Crystal & Space group & Case & Theory & Remark & Result \\
\hline
LuAlO$_3$ & Imma & electrons as charge carriers & HSE06 + SOC & - & Seebeck coefficient at 600 K (doping 1e+18 per cm³) -531 μV/K; Seebeck coefficient at 600 K (doping 1e+19 per cm³) -334 μV/K; Seebeck coefficient at 600 K (doping 1e+20 per cm³) -154 μV/K; Seebeck coefficient at 600 K (doping 1e+21 per cm³) -44 μV/K \\
Ba$_3$Er$_2$Cu$_2$PtO$_{10}$ & C2/m & (001) surface plane, terminated by half a plane of O, with BaO beneath, from the bulk band edges & r²SCAN & 4f levels left out & surface ionization energy 5.08 eV \\
ScTa2Al4 & I4/mmm & Sc 2p core level, reference: scandium, in space group 194 & r²SCAN & - & binding energy from the Fermi level 398.77 eV; binding energy shift 0.47 eV; initial state part of the shift 0.28 eV; screening part of the shift 0.19 eV \\
Zr$_2$Co$_6$B & Fm$\bar{3}$m & - & r²SCAN & - & formation energy -0.25 eV per atom \\
ZrC(001) (rock salt structure)/Ti(0001) interface & - & - & r2SCAN+rVV10 & - & spacing 1.63 Å \\
Ga$_5$N$_3$P$_2$ & R3m & - & PET-MAD-S 1.6 (machine-learned potential) & - & lowest optical phonon at the zone centre (negative if imaginary) 64.97 cm⁻¹ \\
LaCuW2O8 & P-1 & (010) surface, ending in O over O & r²SCAN & - & surface energy 0.60 J/m² \\
Zn15Sn8GeSi8As32 & P-4 & (111) surface & r²SCAN & - & surface energy 0.70 J/m² \\